Computed values

Q: What does DFT (r2SCAN) give for La₃Ti₂O₄N₃ (I4̄m2, tetragonal)?
A: The energy above hull is 30 meV/atom, the cohesive energy is 6.68 eV/atom and the density is 6.42 g/cm³.

Q: What does DFT (r2SCAN) give for Zn₄FeSe₅ (Cm, monoclinic)?
A: The energy above hull is 33 meV/atom, the cohesive energy is 3.05 eV/atom and the density is 5.19 g/cm³.

Q: What does DFT (r2SCAN) give for SrFeN3 (Cmcm)?
A: The energy above hull is 0.0 meV/atom, the cohesive energy is 4.66 eV/atom and the density is 4.46 g/cm³.

Task: estimate the r2SCAN+rVV10 result for CsInP₂S₇ (C2, monoclinic).
Answer: energy above hull 0.0 meV/atom, cohesive energy 3.59 eV/atom and density 3.10 g/cm³

Task: estimate the r2SCAN+rVV10 result for LiCa₃Bi₂H (Pnma, orthorhombic).
Answer: energy above hull 0.0 meV/atom, cohesive energy 3.21 eV/atom, density 5.22 g/cm³ and formation energy with spin-orbit coupling -0.946 eV/atom

Q: What does r2SCAN+U give for AgCuMgF₆ (C2/c, monoclinic)?
A: The energy above hull is 38 meV/atom and the density is 4.58 g/cm³.

Task: estimate the r2SCAN+rVV10 result for Rb₂Ag₂SrBr₆ (C2/m, monoclinic).
Answer: energy above hull 80 meV/atom, cohesive energy 3.19 eV/atom and density 4.08 g/cm³

Task: estimate the r2SCAN+rVV10 result for Sr₂SI₂ (R3̄m, rhombohedral).
Answer: energy above hull 42 meV/atom, cohesive energy 4.09 eV/atom, density 4.17 g/cm³ and formation energy with spin-orbit coupling -2.109 eV/atom